Within DFT (r2SCAN), monoclinic Ca2Ge3O8 (space group C2/m) is found to have a cell volume V (Z = 2) of 304.6 Å³.
rhombohedral PbTiCl6 (space group R3) was studied in DFT (LDA), where its conventional cell volume (hexagonal axes) equals 595.1 Å³ and its number of atoms in the cell equals 24.
Within DFT-PBE, wurtz-stannite Cu2ZnSiS4 is found to have a unit cell volume of 294.2 Å³ and a number of atoms in the cell of 16.
D022-TiGa3 was studied in DFT (r2SCAN), where its cell volume V equals 123.5 Å³ and its number of atoms in the cell equals 8.
Within DFT-PBEsol, Nb4CrC2N3 (space group P-6m2) is found to have a unit cell volume (Z = 1) of 102.8 Å³.
Within DFT-PBEsol, rhombohedral GaBN2 (space group R3m) is found to have a cell volume V (hexagonal axes) of 102.7 Å³ and a number of formula units Z of 3.
orthorhombic SbInO3 (space group Pnma) was studied in hybrid DFT (HSE06), where its unit cell volume equals 268.1 Å³, its number of atoms in the cell equals 20 and its volume per atom equals 13.41 Å³.
L21 Ni2ZrSn was studied in optB88-vdW, where its volume of the conventional unit cell equals 250.9 Å³ and its number of atoms in the cell equals 16.
rhombohedral Co3PtPd (space group R3m) was studied in DFT-PBEsol, where its unit cell volume (hexagonal axes) equals 187.4 Å³, its number of atoms in the cell equals 15 and its volume per atom equals 12.49 Å³.
triclinic C12H4N2O2 (space group P-1) was studied in HSE06+D3, where its volume of the conventional unit cell (Z = 2) equals 456.8 Å³.
monoclinic GaAsAl4N2P4 (space group Cm) was studied in PET-OMAD-S (machine-learned potential), where its conventional cell volume equals 410.4 Å³ and its number of formula units Z equals 2.
Li3AsO4 (space group I-42m) was studied in DFT-PBE, where its cell volume V equals 172.6 Å³ and its number of atoms in the cell equals 16.
trigonal Hf3ZrGa2C2 (space group P3m1) was studied in DFT-PBEsol, where its cell volume equals 128.7 Å³, its number of formula units Z equals 1 and its volume per atom equals 16.09 Å³.
orthorhombic In4AsP3 (space group Amm2) was studied in r2SCAN+rVV10, where its cell volume V equals 417.9 Å³, its number of formula units Z equals 2 and its volume per atom equals 26.12 Å³.
tetragonal Li3AuBr4 (space group I4/mmm) was studied in PET-MAD-S 1.6 (machine-learned potential), where its volume of the unit cell (Z = 2) equals 354.1 Å³ and its volume per atom equals 22.13 Å³.
Within DFT (r2SCAN), monoclinic Y4Zr2CN5 (space group C2/m) is found to have a volume of the unit cell of 334.2 Å³ and a number of formula units Z of 2.
monoclinic CsH2As (space group C2) was studied in r2SCAN+D3(BJ), where its unit cell volume equals 185.4 Å³ and its number of atoms in the cell equals 8.
β-Si3N4 was studied in non-SCC DFTB (tight binding), where its unit cell volume (14 atoms) equals 146.5 Å³.
Within DFT (r2SCAN), Y2GaP (space group Cmcm) is found to have a unit cell volume (Z = 4) of 377.3 Å³ and a volume per atom of 23.58 Å³.
cubic NiAu7 (space group Fm-3m) was studied in DFT-PBEsol, where its unit-cell volume equals 519.8 Å³, its number of formula units Z equals 4 and its volume per atom equals 16.25 Å³.
tetragonal TiV5C4 (space group P4/m) was studied in hybrid DFT (HSE06), where its cell volume V equals 92.48 Å³ and its number of formula units Z equals 1.
hexagonal CsMgCl3 was studied in DFT-PBE, where its volume of the unit cell equals 302.0 Å³ and its number of formula units Z equals 2.
Within PBEsol+D3, tetragonal Ga2SiSe (space group I-42d) is found to have a conventional cell volume (Z = 4) of 368.7 Å³.
Within rev-vdW-DF2, Sn2SeTe (space group R-3m) is found to have a unit-cell volume (hexagonal axes) of 355.9 Å³, a number of atoms in the cell of 12 and a volume per atom of 29.66 Å³.
Within hybrid DFT (HSE06), orthorhombic Hf5SnSe12 (space group F222) is found to have a unit cell volume (Z = 4) of 1899 Å³.
monoclinic V2SiSe5 (space group P2_1/m) was studied in DFT (r2SCAN), where its unit cell volume (16 atoms) equals 359.2 Å³.
RbTaW2Se6 (space group P-62m) was studied in r2SCAN+rVV10, where its cell volume equals 260.0 Å³ and its number of formula units Z equals 1.
rhombohedral Ba4As2HBr (space group R-3m) was studied in rSCAN, where its cell volume (hexagonal axes, Z = 3) equals 850.0 Å³ and its volume per atom equals 35.42 Å³.
SrAg2AlSb (space group I4mm) was studied in DFT (LDA), where its cell volume equals 221.6 Å³, its number of atoms in the cell equals 10 and its volume per atom equals 22.16 Å³.
hexagonal Ba2TlPCl2 (space group P-6m2) was studied in PET-OMAD-S (machine-learned potential), where its unit-cell volume (6 atoms) equals 202.0 Å³.
hexagonal CdS2 (space group P6_3/mmc) was studied in r2SCAN+D4, where its unit-cell volume equals 148.3 Å³, its number of atoms in the cell equals 6 and its volume per atom equals 24.72 Å³.
monoclinic SrCaLa2Ag2Te6 (space group Pm) was studied in PET-OMat-S+D3(BJ) (machine-learned potential), where its unit cell volume equals 373.6 Å³ and its number of formula units Z equals 1.